[r²SCAN] SrCr2P2 (space group I4/mmm): maximum phonon wavenumber = 358 1/cm, mean vibrational frequency = 211 1/cm, Debye temperature ΘD based on the mean phonon frequency ⟨ω⟩ = 404 K, widest gap in the phonon density of states = 0 1/cm, ZPVE = 39.2 meV/atom, cv at 298 K = 0.445 J g⁻¹ K⁻¹
[HSE] AlB2-type HfB2 (space group P6/mmm), +2% uniaxial strain along [1-100], other dimensions held: electronic density of states near the Fermi level (within about 0.2 eV) = 0.090 states/eV per atom, energy relative to the unstrained structure = 7.476 meV/atom, applied uniaxial stress (σ > 0 for tension) = 11.94 GPa
[DFT-LDA] FeB-type TiSi: electronic density of states near the Fermi level (within about 0.4 eV) = 0.421 states/eV per atom
[r²SCAN] CaCo2ZnGe2 (space group P-3m1): number of electrons in occupied 4p states per Ge atom = 3.5, band center ε_4p − EF of occupied Ge states = -3.33 eV
[r2SCAN+rVV10] CoSCl (space group C2/m, monoclinic): effective hole mass for density of states calculations = 5.7 m₀, effective density of states at the valence band edge at 300 K = 3.4e+20 cm⁻³, energy separation between the two highest valence bands = 0.13 eV
[r2SCAN+U] CsPuBr₆ (space group R3̄m, rhombohedral): cesium electric field gradient (Vzz) = -1.70 ×10²¹ V/m², ηQ(Cs) = 0.02, magnitude of e²qQ/h at the Cs site = 0.141 MHz, frequency of the uppermost Cs NQR line = 0.030 MHz, bromine electric field gradient (Vzz) = 21.1 ×10²¹ V/m², ηQ(Br) = 0.19
[HSE06+SOC] AlTi4N3 (space group P63/mmc): Seebeck coefficient S (undoped, DOS scattering, 300 K) = -21 uV/K, Seebeck coefficient S (undoped, DOS scattering, 600 K) = -27 uV/K, Seebeck coefficient S (undoped, DOS scattering, 900 K) = -26 uV/K
[r²SCAN] YbIr₃B₂ (space group P6/mmm, hexagonal): unscreened Drude plasma frequency ħω_p = 3.26 eV, unscreened plasma energy (minimum over polarisation directions) = 3.16 eV, lowest-energy plasmon = 20.16 eV, αs (opaque sample) = 51 %, luminous transmittance of a 10 nm thick film = 25 %, hyperbolic bandwidth = 0.00 eV
[r²SCAN] rhombohedral EuOF: elastic constant C11 = 208 GPa, elastic constant C12 = 89.6 GPa, elastic constant C13 = 92.6 GPa, elastic constant C33 = 198 GPa, elastic constant C44 = 71.3 GPa, elastic constant C14 = 14.6 GPa
[GGA-PBEsol] popovite (Cu₅As₂O₁₀): electronic density of states near the Fermi level (within about 0.4 eV) = 0.335 states/eV per atom, near-EF spin polarization = -23.91 %, maximum site-projected spin moment = 0.543 μB
[r2SCAN+U] Ru₂VO₄F₂ (space group Pnnm, orthorhombic): computed bandgap = 0.00 eV
[r2SCAN and r2SCAN+rVV10] ZrSn2F8 (space group C2/m): highest LO frequency of the IR-active modes = 591 1/cm
[r²SCAN] LaNiIr (space group Imma): formation energy per atom = -0.57 eV per atom
[r²SCAN] BaCa2ZnF8 (space group P-1): barium electric field gradient (Vzz) = -15.6 ×10²¹ V/m², ηQ(Ba) = 0.48, magnitude of e²qQ/h at the Ba site = 89.2 MHz, frequency of the uppermost Ba NQR line = 46.3 MHz, calcium electric field gradient (Vzz) = 2.30 ×10²¹ V/m², ηQ(Ca) = 0.12
[r2SCAN+U] MnP₄O₁₁ (space group P2₁/c, monoclinic): maximum phonon wavenumber = 1407 1/cm, highest LO phonon frequency at Γ = 1400 1/cm, mean vibrational frequency = 534 1/cm, Debye temperature ΘD based on the mean phonon frequency ⟨ω⟩ = 1025 K, widest gap in the phonon density of states = 128 1/cm, ZPVE = 99.4 meV/atom
[r2SCAN+rVV10] SrZnOSe (space group P6₃mc, hexagonal): net magnetic moment μ = 0.00 Bohr magnetons per atom
[r²SCAN] NdNi₂Al₃ (space group P6/mmm, hexagonal): incompressibility = 117 GPa
[r2SCAN+rVV10] C16H28O2S2Si4 (space group P-1): nearest-neighbour bond length d(H–C) = 1.08 Å, closest C–C contact distance = 1.38 Å, nearest-neighbour bond length d(Si–O) = 1.64 Å, nearest-neighbour bond length d(C–S) = 1.72 Å
[r2SCAN+SOC] BaAl₂Te₄ (space group P4/nbm, tetragonal), mobile electrons: Seebeck coefficient at 900 K and a carrier concentration of 1e+18 cm⁻³ = -511 uV/K, Seebeck coefficient at 900 K and a carrier concentration of 1e+19 cm⁻³ = -317 uV/K, Seebeck coefficient at 900 K and a carrier concentration of 1e+20 cm⁻³ = -152 uV/K
[HSE] LiPtGa (space group P63/mmc): min. optical phonon freq. at Γ (imag. as negative) = -65.34 1/cm
[r2SCAN with HSE06 band edges] ordered Mg₀.₅Zn₀.₅S (space group P4̄m2, tetragonal), Mg(Zn), at the defect's most favorable μ limit: midgap formation energy = 0.00 eV
[HSE] AuAlSe₂ (space group P2/c, monoclinic): highest zone-center phonon frequency of the computed cell = 378.5 1/cm
[r2SCAN+rVV10] CsNaRhCl₆ (space group P312, trigonal): number of electrons in occupied 5p states per Cs atom = 6.0, cesium 5p band centre (filled states only, valence band top at zero) = -6.57 eV, number of electrons in occupied 4d states per Rh atom = 7.3, rhodium 4d band centre (filled states only, valence band top at zero) = -2.92 eV, number of electrons in occupied 3p states per Cl atom = 5.4, chlorine 3p band centre (filled states only, valence band top at zero) = -1.83 eV
[r²SCAN] Th3PuO8 (space group R-3m): hole effective mass in the ab plane = 12 m₀
[r2SCAN+rVV10] CsNaPtBr₆ (space group P312, trigonal): number of electrons in occupied 5p states per Cs atom = 6.0, cesium 5p band centre (filled states only, valence band top at zero) = -6.85 eV, number of electrons in occupied 5d states per Pt atom = 8.2, platinum 5d band centre (filled states only, valence band top at zero) = -3.20 eV, number of electrons in occupied 4p states per Br atom = 5.4, bromine 4p band centre (filled states only, valence band top at zero) = -1.28 eV
[r2SCAN+rVV10] KAs₄O₆Cl (space group P6/mmm, hexagonal): elastic constant C11 = 167 GPa, elastic constant C12 = 65.4 GPa, elastic constant C13 = 10.2 GPa, elastic constant C33 = 45.5 GPa, elastic constant C44 = 2.8 GPa
[r²SCAN] W₂OsB₂ (space group Pnnm, orthorhombic): real permittivity ε′ at 633 nm = -0.97, imaginary dielectric function ε2(633 nm) = 29
[r2SCAN+SOC] Ta2FeRu (space group Fm-3m): tantalum orbital moment m_orb for S ∥ a = 0.006 μB, iron orbital moment m_orb for S ∥ a = 0.061 μB, ruthenium orbital moment m_orb for S ∥ a = 0.009 μB
[r²SCAN] TbIr4B4 (space group P42/n): boron electric field gradient (Vzz) = 1.39 ×10²¹ V/m², ηQ(B) = 0.65, magnitude of e²qQ/h at the B site = 1.37 MHz, frequency of the uppermost B NQR line = 0.731 MHz
[r²SCAN] Y3GaO6 (space group Ia-3): atomic volume = 13.6 Å3/atom
[EAM (force field)] AgCu₂Al (space group Pm, monoclinic): GH = 31.68 GPa, modulus of elasticity (Hill average) = 87.23 GPa, Poisson's ratio (Voigt–Reuss–Hill average) = 0.377, polycrystalline longitudinal sound velocity = 4.649 km/s, polycrystalline shear wave velocity = 2.068 km/s, elastic Debye temperature θD = 283.7 K
[r2SCAN+U+rVV10] VBr₂ (space group P3̄m1, trigonal): 1D u_rms(V) at 298 K = 0.108 Å, 1D u_rms(Br) at 298 K = 0.112 Å